First-principles data

Calculations on FePdSnPb3 (C2, No. 5) with PBEsol yield a unit-cell volume of 259.3 Å³ and a number of atoms in the cell of 12.
Calculations on RaBaNi2O6 (P63/mmc, No. 194) with r²SCAN+U yield a unit cell volume of 260.0 Å³ and a number of atoms in the cell of 20.
With r²SCAN, we obtain for cobalt pyrovanadate (Co2V2O7) (P-1, No. 2) a unit cell volume (Z = 2) of 259.4 Å³.
With PBEsol, we obtain for GdAgOS (P4/nmm) a unit cell volume of 133.7 Å³ and a number of formula units Z of 2.
With PBEsol, we obtain for Sr2SeTe (R-3m) a conventional cell volume (hexagonal axes) of 393.4 Å³ and a number of atoms in the cell of 12.
With HSE06, we obtain for In2GeS (I-42d, No. 122) a conventional cell volume (16 atoms) of 445.6 Å³.
With r²SCAN+rVV10, we obtain for K16Cd8Te15 (P1) a unit cell volume of 1474 Å³ and a number of atoms in the cell of 39.
Calculations on lithium metagermanate (Li2GeO3) (Cmc21, No. 36) with PBE yield a cell volume V of 264.2 Å³ and a number of atoms in the cell of 24.
Calculations on BeCu2 (I4/mmm) with LAK yield a conventional cell volume of 63.79 Å³ and a number of atoms in the cell of 6.
With SevenNet-l3i5 (machine-learned potential), we obtain for Mn2CoNi3 (Cmmm, No. 65) a cell volume of 136.7 Å³, a number of formula units Z of 2 and a volume per atom of 11.39 Å³.
Calculations on Sr2PbS3 (C2/c) with r²SCAN yield a unit-cell volume (24 atoms) of 656.9 Å³.
With r²SCAN, we obtain for MgGa2Al2 (I4/mmm, No. 139) a volume of the conventional unit cell (10 atoms) of 185.9 Å³.
Calculations on Mg2Pd5Pt5 (C2/m, No. 12) with r²SCAN yield a volume of the unit cell of 363.4 Å³, a number of atoms in the cell of 24 and a volume per atom of 15.14 Å³.
With PBEsol, we obtain for ScAlCO (P63mc) a conventional cell volume (8 atoms) of 92.15 Å³ and a volume per atom of 11.52 Å³.
With rev-vdW-DF2, we obtain for PbSnS2 (Pmn21, No. 31) a unit cell volume of 203.6 Å³, a number of formula units Z of 2 and a volume per atom of 25.46 Å³.
With GFN1-xTB (tight binding), we obtain for wurtzite gallium phosphide (P63mc, No. 186) a cell volume (4 atoms) of 90.16 Å³.